Computed values

formula, space group, case, theory, remark, result
HgRuF₆, "P-1, no. 2", -, DFT (r2SCAN), -, E_VBM − E_VBM(opposite spin) 0.70 eV; spin splitting between the conduction band edges 0.97 eV
NbIrSi, Pnma, -, DFT (r2SCAN), -, mean phonon frequency ⟨ω⟩ for Nb atoms 181 cm⁻¹; mean phonon frequency ⟨ω⟩ for Ir atoms 143 cm⁻¹; mean phonon frequency ⟨ω⟩ for Si atoms 376 cm⁻¹
CaMo₃O(PO₄)₃, "P2₁/m, no. 11", -, r²SCAN+U shifted to the HSE06 gap, -, refractive index in the long-wavelength limit 1.82; optical dielectric constant 3.32; real refractive index (589 nm) 1.86; optical birefringence (λ → ∞) 0.050; Δn at 589 nm 0.059; direct-transition absorption onset at α = 1 × 10⁴ cm⁻¹ 3.78 eV
Ca₂Zn(BO₃)₂, "C2/m, no. 12", -, DFT (r2SCAN), -, mean phonon frequency ⟨ω⟩ for Ca atoms 198 cm⁻¹; mean phonon frequency ⟨ω⟩ for Zn atoms 174 cm⁻¹; mean phonon frequency ⟨ω⟩ for B atoms 904 cm⁻¹; mean phonon frequency ⟨ω⟩ for O atoms 469 cm⁻¹
Ba2GeTe5, Cm, "neutral Te vacancy (site 2 of 4), 32-atom cell", hybrid DFT (HSE06), -, DOS within ~0.4 eV of EF 0.077 states/eV per atom
Sr₄Cu₃Au, "Pmm2, no. 25", -, DFT (r2SCAN), -, density of electronic states at εF 0.58 per eV per atom
Y2Ga9Al, P4/mmm, -, DFT (r2SCAN), -, L* value 91; colour parameter a* 0.00; CIE 1976 b* coordinate 0.00; CIELAB chroma 0.00
Mn₄Fe₂Ga₃, "P-3m1, no. 164", -, DFT (r2SCAN), -, density of electronic states at εF 0.57 per eV per atom
CaAl₂Se₄, "P4/nbm, no. 125", -, r²SCAN+rVV10, -, calculated min. direct gap 3.34 eV
ordered Cs₀.₅K₀.₅NaSe, "P4mm, no. 99", -, PET-OMAD-S+D3(BJ) (machine-learned potential), without LO-TO splitting, highest Γ-point phonon frequency 211 cm⁻¹
BiGeSbO₆, "P-31c, no. 163", -, hybrid DFT (HSE06), -, calculated band gap 3.73 eV
2H-tungsten diselenide, -, N_Se center, r²SCAN+rVV10 with HSE06 band edges, -, no. of unpaired e⁻ (charge 0) 1; no. of unpaired e⁻ (charge -1) 0.00